Calculated properties

r2SCAN+rVV10 predicts that monoclinic IrSbBr6 (C2) has a volume of the unit cell (16 atoms) of 482.6 Å³. GGA-PBEsol predicts that MgScAlHfO6 (R3) has a volume of the unit cell (hexagonal axes) of 320.5 Å³, a number of atoms in the cell of 30 and a volume per atom of 10.68 Å³. r²SCAN gives tetragonal CaAlCH (P4/nmm) a cell volume of 103.0 Å³ and a number of formula units Z of 2. GGA-PBEsol gives tetragonal Ga2NbTa2 (P4/mbm) a volume of the conventional unit cell (Z = 2) of 162.7 Å³. HSE gives hexagonal calcium selenide (CaSe) (P6_3/mmc) a unit cell volume (4 atoms) of 106.5 Å³. GGA-PBE predicts that trigonal Zn5MgS5Te (P3m1) has a volume of the unit cell (Z = 1) of 265.3 Å³ and a volume per atom of 22.11 Å³. MACE-MPA-0 (machine-learned potential) predicts that Ca2CuO2Cl2 (I4/mmm) has a volume of the unit cell (Z = 2) of 237.2 Å³. optB88-vdW gives hexagonal barium bromide (P-62m) a volume of the conventional unit cell (9 atoms) of 312.8 Å³ and a volume per atom of 34.75 Å³. PET-OMAD-S (machine-learned potential) predicts that orthorhombic GaInAlAsP2 (C222_1) has a unit cell volume of 544.2 Å³ and a number of atoms in the cell of 24. r2SCAN+U predicts that KMnCl3 (Pnma) has a unit cell volume of 493.0 Å³ and a number of atoms in the cell of 20. r²SCAN gives triclinic Al9Mg4KSi9O36 (P1) a cell volume (Z = 1) of 781.2 Å³. r2SCAN+U+rVV10 gives rhombohedral NiGeO3 (R-3) a unit cell volume (hexagonal axes) of 286.8 Å³ and a number of formula units Z of 6.